Calculated properties

r2SCAN+rVV10 predicts that Sn3SSeTe [No. 5] (ordered C2 structure with 71% unlike-atom pairs) (remark: doubtful: it includes the strain energy of another functional's geometry) has a ΔE vs. Imm2 order of -4.111 meV per atom.